Simulation summary

L12 TiPt3 (Pm-3m) / r2SCAN-L (remark: doubtful) / density of states N(E) averaged over approximately EF ± 0.2 eV 0.451 states/eV per atom
epsilon-tantalum mononitride (P-62m, no. 189), boron dissolved at low concentration / DFT (r2SCAN) / solution energy of B on the N site 0.16 eV / ΔH_sol(B on N site) at saturation 1.54 eV / change in supercell volume on replacing one nitrogen atom with boron 3.1 Å3
hexagonal Zn3Pd2Sc3Si (P-62m, no. 189) / optB88-vdW / V/N 17.1 Å³/atom
rhombohedral ordered Ca2Ge0.5Si0.5 (R-3m, no. 166) / DFT (r2SCAN) / V/N 30.7 Å³/atom
1T-tin(IV) selenide, Se-site vacancy (V_Se), at the allowed chemical potentials that minimize its formation energy / r2SCAN+rVV10 with HSE06 band edges (remark: further charges may be stable) / defect formation energy ΔHD,q (q = +2, EF = EV) -0.38 eV / defect formation energy ΔHD,q (q = +1, EF = EV) 0.44 eV / defect formation energy ΔHD,q (q = 0, EF = EV) 1.28 eV
β-chromium(II) diphosphate / r2SCAN + SOC / magnetic anisotropy energy density 1.06 MJ/m³ / MAE 0.43 meV per magnetic atom
monoclinic OsTl3Br2Cl6 (C2/m, no. 12), 189Os Mössbauer effect / r2SCAN+rVV10 / osmium isomer shift δIS (rel. to Ir-189 source) 0.39 mm/s
triclinic Co4MgTe2Se3 (P1, no. 1) / PBEsol+SOC / density of states N(E) averaged over approximately EF ± 0.2 eV 0.820 states/eV per atom / max. atomic spin moment ms 0.509 μB / largest absolute orbital contribution to an atom's magnetic moment 0.035 μB
monoclinic MnB2O4 (C2/c, no. 15) / r2SCAN+U / V/N 8.4 Å³/atom
rhombohedral Pt4Zr3 (R-3, no. 148) / DFT (r2SCAN) / interband ε2 at 0.5 eV 79 / interband ε2 at 0.75 eV 58 / interband ε2 at 1 eV 39 / interband ε2 at 1.25 eV 30 / interband ε2 at 1.5 eV 27 / interband ε2 at 2 eV 21
Pb3S2Se (C2/c), -1.6% biaxial strain in the (001) plane / DFT (r2SCAN) / maximum first-shell bond length around sulfur 3.024 angstrom / strain perpendicular to the (001) plane 1.637 %
monoclinic Ge2OF5 (C2/m, no. 12) / hybrid DFT (HSE06) / calculated energy gap 5.18 eV
orthorhombic NbTaHf2Ge2 (Immm, no. 71), (001) surface plane, d_slab = 7.3 Å / DFT-PBEsol / density of states N(E) averaged over approximately EF ± 0.2 eV 0.593 states/eV per atom
orthorhombic Mg2AsN3 (Cmc21, no. 36), N self-interstitial (N_i), chemical potential limit: equilibrium with host decomposition phases / r2SCAN with HSE06 band edges (remark: further charges may be stable) / defect formation energy ΔHD,q (q = +3, EF = EV) 2.53 eV / defect formation energy ΔHD,q (q = +2, EF = EV) 2.81 eV / defect formation energy ΔHD,q (q = +1, EF = EV) 3.18 eV / defect formation energy ΔHD,q (q = 0, EF = EV) 4.21 eV / defect formation energy ΔHD,q (q = -1, EF = EV) 6.54 eV / defect formation energy ΔHD,q (q = -3, EF = EV) 15.54 eV
monoclinic Cr2Ti4C3P3 (C2/c, no. 15) / DFT (r2SCAN) / chromium electric field gradient (Vzz) -1.28 ×10²¹ V/m² / chromium electric field gradient (EFG) asymmetry parameter 0.86 / magnitude of the Cr quadrupole coupling constant 4.64 MHz / highest pure quadrupole resonance frequency of chromium 2.59 MHz
orthorhombic Na5Sb (Pmmn, no. 59) / DFT (r2SCAN) / compression modulus 12 GPa
rhombohedral TiScN2 (R-3m, no. 166), copper dissolved at low concentration / DFT (r2SCAN) / solution energy of Cu 1.76 eV / dissolution energy of copper at saturation 1.76 eV / Cu impurity relaxation volume Ω_rel -1.7 Å3 / ΔH_sol(saturation) − ΔH_sol(elemental reference) 0.00 eV
rhombohedral Np3Tl2KO12 (R-3m, no. 166) / r2SCAN shifted to the HSE06 gap + SOC / calculated absorption threshold measured from the band-gap energy 0.28 eV / optical absorption edge at 10 μm⁻¹ (direct transitions only) 2.98 eV / optical absorption coefficient for vertical transitions at a wavelength of 589 nm 0.42 per μm / photovoltaic efficiency limit of a 0.5 μm film from direct optical transitions 16.6 %
orthorhombic CuNd2KS4 (Cmcm, no. 63) / DFT (r2SCAN) / n-type DOS effective mass 0.88 m0 / CB effective density of states at room temperature 2.1e+19 per cm³ / CB1–CB2 separation 0.00 eV / effective mass (holes) 1.3 m0 / density of states effective mass of holes 1.6 m0 / Nv at room temperature 5e+19 per cm³
tetragonal Zn11Sc (I41/amd, no. 141) / DFT (r2SCAN) / interband ε2 averaged over 800–2500 nm 48
orthorhombic CoTaSi (Pnma, no. 62) / DFT (r2SCAN) / mean atoms-in-molecules (AIM) basin volume for Ta 13.4 Å3 / mean atoms-in-molecules (AIM) basin volume for Co 12.2 Å3 / mean atoms-in-molecules (AIM) basin volume for Si 13.4 Å3
monoclinic Mn3CsO6 (C2/m, no. 12) / r2SCAN+U shifted to the HSE06 gap / static refractive index n(0) 2.10 / ε_inf 4.40 / real refractive index (589 nm) 2.30 / long-wavelength refractive-index anisotropy 0.421 / birefringence at 589 nm 0.658 / optical absorption edge at 1 μm⁻¹ (direct transitions only) 2.27 eV
triclinic C4H32Ca3O26P2 (P-1, no. 2) / r2SCAN+rVV10 / mean atoms-in-molecules (AIM) basin volume for Ca 11.8 Å3 / mean atoms-in-molecules (AIM) basin volume for H 2.0 Å3 / mean atoms-in-molecules (AIM) basin volume for C 6.3 Å3 / mean atoms-in-molecules (AIM) basin volume for P 3.5 Å3 / mean atoms-in-molecules (AIM) basin volume for O 17.0 Å3
monoclinic CdCu2SiSeS3 (Cm, no. 8), Cr replacing Cu (Cr_Cu) / r2SCAN with HSE06 band edges (remark: further charges may be stable) / no-phonon line energy for electron trapping by the defect in charge state +1 1.06 eV / E_rel (e⁻ capture at q = +1) 0.16 eV / average phonon energy ⟨ħω⟩ for electron trapping at a defect of charge +1 38 meV / lower bound on the Huang–Rhys factor S for electron capture in charge state +1 4.2 / classical activation energy for non-radiative electron capture by a centre of charge +1 1.28 eV / peak emission energy Eem for electron capture at charge +1 (if radiative) 0.90 eV